Calculated properties

Sc3Ni2Zn3 (Cmcm), spin-orbit: if heavy by r2SCAN meta-GGA → lowest principal value of ρe-ph at 300 K from r2SCAN with any correction for spin-orbit interaction 37.88 μΩ-cm, resistivity anisotropy ρ_max/ρ_min (r2SCAN, with any spin-orbit correction) 2.87, electrical resistivity due to phonon scattering at 77 K in the Ziman approximation, using r2SCAN with any correction for spin-orbit interaction 8.58 μΩ-cm, phonon-limited TCR at 300 K (r2SCAN, including any SOC correction) 0.356 % per K, electron transport relaxation time τtr at 300 K (Drude model, r2SCAN, incl. any SOC correction) 8.0 fs, plasma frequency (r2SCAN, with any SOC correction) 3.55 eV